Simulation summary

Within HLE17, a tin dopant on a phosphorus site in RbPS₃ [Immm] (1 out of 8) is found to have a calculated maximum bandgap in the neighbourhood of the Fermi energy of 1.960 eV and a calculated HOMO-LUMO gap of 0.000 eV.